First-principles data

LDA gives bromine (Br) (Cmce) (under 1 GPa pressure) (remark: doubtful) a hole eff. mass (directional harmonic avg.) of 1.455 m₀.